Computed values

Within r2SCAN+rVV10, a trigonal BaZnO2(01-12)/cubic Ge(110) stack is found to have a work of separation (WoS) of 1.50 J/m^2, a minimum distance across the interface d_min of 1.83 Å and an interface dipole Δ of -1.85 eV.

an α-Ti3SiC2(0001)/monoclinic ScNbO4(010) stack was studied in r2SCAN+rVV10 (remark: this method failed a lab check: work of separation), where its work of separation (WoS) equals 2.65 J/m^2.

Within r2SCAN+rVV10, a rock-salt LiF(100)/orthorhombic SrSnO3(010) stack is found to have a work of separation (WoS) of 1.22 J/m^2, a minimum distance across the interface d_min of 2.00 Å and an interface dipole Δ of -0.818 eV.

Within r2SCAN+rVV10, Li(110) on N-ended Ta2N(0001) (ε-Fe2N structure) is found to have an interfacial cleavage energy of 2.58 J/m^2, a work of adhesion (limited to the metal's work of cohesion) of 1.10 J/m^2, a wetting angle θ of 0 ° and a vertical distance across the interface of 1.17 Å.

Within r2SCAN+rVV10, I-42d ZnSnP2(100) on I41/a BaWO4(001) is found to have a work of separation (WoS) of 0.36 J/m^2, a minimum distance across the interface d_min of 3.08 Å and an interface dipole Δ of -0.01 eV.

Within r2SCAN+rVV10, P63/mmc WB2(0001) on P63/mmc Ru(0001), fit 2 is found to have a work of separation (WoS) of 5.88 J/m^2, a minimum distance across the interface d_min of 2.49 Å and a work function difference (WB2 minus Ru) of -0.251 eV.

Within r2SCAN+rVV10, a cubic LiI(110)/hexagonal BaAgSb(11-20) stack, coincidence cell 3 is found to have a work of separation (WoS) of 0.484 J/m^2, a minimum distance across the interface d_min of 2.73 Å and an interface dipole Δ of -0.0324 eV.

a cubic InSb(110)/cubic CeO2(110) stack was studied in r2SCAN+rVV10, where its work of separation (WoS) equals 0.42 J/m^2, its minimum distance across the interface d_min equals 2.04 Å and its interface dipole Δ equals 0.63 eV.

a bcc Na(111)/rhombohedral PtTe(0001) stack was studied in r2SCAN+rVV10, where its work of separation (WoS) equals 0.969 J/m^2, its minimum distance across the interface d_min equals 2.95 Å and its work function difference (Na minus PtTe) equals -2.10 eV.

a cubic RhSi(111)/tetragonal Bi2O2Se(112) stack was studied in r2SCAN+rVV10 (remark: this method failed a lab check: work of separation), where its work of separation (WoS) equals 1.69 J/m^2.

Within r2SCAN+rVV10, Be(0001) bonded to cuprite-structured Cu2O(111) (remark: this method failed its lab check) is found to have an interfacial cleavage energy of 2.84 J/m^2, a work of adhesion (limited to the metal's work of cohesion) of 2.84 J/m^2 and a wetting angle θ of 65 °.

Within r2SCAN+rVV10, a tetragonal KAlF4(001)/sillenite Bi12GeO20(100) stack is found to have a work of separation (WoS) of 0.321 J/m^2, a minimum distance across the interface d_min of 2.69 Å and an interface dipole Δ of -0.807 eV.